Computed values

MACE-MPA-0 (machine-learned potential) run on tetragonal CuK4RbO2S (space group No. 123) finished: cell volume (9 atoms) = 251.1 Å³, volume per atom = 27.90 Å³
r2SCAN-L run on orthorhombic calcium chloride (space group No. 58) finished: cell volume (6 atoms) = 165.1 Å³
PET-OMat-S (machine-learned potential) run on rhombohedral ordered Hf0.25Zr0.75N (space group No. 166) finished: cell volume (hexagonal axes) = 288.4 Å³, number of atoms in the cell = 24
DFT (r2SCAN) run on rhombohedral Mn9TaHf2 (space group No. 166) finished: cell volume (hexagonal axes) = 540.7 Å³, number of atoms in the cell = 36, volume per atom = 15.02 Å³
MACE-MPA-0 (machine-learned potential) run on rhombohedral silver arsenate (Ag3AsO4) (space group No. 161) finished: cell volume (hexagonal axes, 48 atoms) = 743.7 Å³
MACE-MPA-0 (machine-learned potential) run on monoclinic Al4Ir3 (space group No. 12) finished: cell volume = 246.3 Å³, number of atoms in the cell = 14
PET-MAD-S 1.6 (machine-learned potential) run on tetragonal SnIrBaGe (space group No. 129) finished: cell volume = 217.3 Å³, number of atoms in the cell = 8
DFT (r2SCAN) run on rhombohedral barium hexafluoroplumbate (BaPbF6) (space group No. 166) finished: cell volume (hexagonal axes, 24 atoms) = 380.6 Å³
r2SCAN+rVV10 run on tetragonal GaTiPo (space group No. 129) finished: cell volume = 125.8 Å³, number of atoms in the cell = 6
rev-vdW-DF2 run on rhombohedral HgCd3Te4 (space group No. 160) finished: cell volume (hexagonal axes) = 852.7 Å³, number of formula units Z = 3
PET-OMat-S (machine-learned potential) run on hexagonal Hg2Pr (space group No. 191) (remark: not the ground state; doubtful: it relaxed to a cell whose proportions differ from the given one's by over 8%) finished: cell volume (3 atoms) = 79.26 Å³
DFT-PBEsol run on TaMnGe4 (space group C2/m) finished: cell volume = 177.3 Å³, number of atoms in the cell = 12, volume per atom = 14.77 Å³
DFT (r2SCAN) run on orthorhombic Au2CaSi (space group No. 62) finished: cell volume (16 atoms) = 312.2 Å³
hybrid DFT (HSE06) run on rhombohedral Zn2AgBa (space group No. 166) finished: cell volume (hexagonal axes, 12 atoms) = 319.2 Å³
DFT-PBEsol run on tetragonal calcium titanate (CaTiO3) (space group No. 99) finished: cell volume = 58.01 Å³, number of formula units Z = 1
DFT-PBEsol run on rhombohedral Ga2Cd2O5 (space group No. 160) finished: cell volume (hexagonal axes, 27 atoms) = 340.3 Å³, volume per atom = 12.61 Å³
EAM (force field) run on hexagonal Co3Ta4 (space group No. 191) finished: cell volume (7 atoms) = 105.2 Å³
hybrid DFT (HSE06) run on tetragonal AlZr6Mg (space group No. 123) finished: cell volume = 172.8 Å³, number of atoms in the cell = 8
DFT-PBEsol run on trigonal Sn2InTe3 (space group No. 164) finished: cell volume = 182.3 Å³, number of formula units Z = 1, volume per atom = 30.38 Å³
DFT (r2SCAN) run on orthorhombic Pd2GeAs (space group No. 26) finished: cell volume = 133.4 Å³, number of atoms in the cell = 8
DFT (r2SCAN) run on tetragonal Cu2Pd5Hf (space group No. 139) finished: cell volume = 232.5 Å³, number of atoms in the cell = 16
DFT (r2SCAN) run on orthorhombic In4Sc2N (space group No. 38) finished: cell volume (Z = 2) = 284.2 Å³
PET-OMAD-S (machine-learned potential) run on rhombohedral BiCdBaBr (space group No. 166) finished: cell volume (hexagonal axes) = 835.1 Å³, number of atoms in the cell = 24
DFT (r2SCAN) run on InAl3PAs3 (space group P3m1) finished: cell volume = 188.3 Å³, number of formula units Z = 1